{"formula": "cubic Ni3Sb", "sg": "Pm-3m", "xc": "r2SCAN, Reuss's bound at 300 K", "bulk modulus (Reuss bound) at 300 K calculated with r²SCAN [GPa]": 174.1}
{"formula": "orthorhombic MgPRh2", "sg": "Cmcm", "xc": "r2SCAN, Reuss's bound at 300 K", "bulk modulus (Reuss bound) at 300 K calculated with r²SCAN [GPa]": 124.7}
{"formula": "Mn3Co20B6", "sg": "Fm-3m", "xc": "r2SCAN, Reuss's bound at 300 K", "bulk modulus (Reuss bound) at 300 K calculated with r²SCAN [GPa]": 194.7}
{"formula": "cubic GaO3Sr", "sg": "Pm-3m", "xc": "r2SCAN, Reuss's bound at 300 K", "bulk modulus (Reuss bound) at 300 K calculated with r²SCAN [GPa]": 143.3}
{"formula": "Hf3ZrNb2Al2", "sg": "Pm", "xc": "r2SCAN, Reuss's bound at 300 K", "bulk modulus (Reuss bound) at 300 K calculated with r²SCAN [GPa]": 120.6}